With r2SCAN meta-GGA, we obtain for Fe1 Mo1 Ni1 [C2/m] an energy above hull of 188 meV/atom, a cohesive energy of 4.86 eV/atom, a states at Fermi level of 0.71 per eV per atom, an unenhanced Sommerfeld coefficient of 5.04 mJ/(mol K²) and a density of 9.32 g/cm³.

Calculations on Ru4 Sc11 [Fm-3m] with r2SCAN meta-GGA yield an energy above hull of 0.0 meV/atom, a cohesive energy of 5.04 eV/atom, a states at Fermi level of 0.45 per eV per atom, an unenhanced Sommerfeld coefficient of 16.1 mJ/(mol K²) and a density of 5.03 g/cm³.

Calculations on MnNiGe [P-62m] with r2SCAN meta-GGA yield an energy above hull of 0.0 meV/atom, a cohesive energy of 4.25 eV/atom, a states at Fermi level of 0.49 per eV per atom, an unenhanced Sommerfeld coefficient of 3.45 mJ/(mol K²) and a density of 7.78 g/cm³.

With r2SCAN meta-GGA, we obtain for Au1 S2 Te1 Y4 [P2/m] an energy above hull of 69 meV/atom, a cohesive energy of 5.22 eV/atom, a states at Fermi level of 0.48 per eV per atom, an unenhanced Sommerfeld coefficient of 9.04 mJ/(mol K²), a density of 6.36 g/cm³ and a formation energy with spin-orbit coupling of -1.720 eV/atom.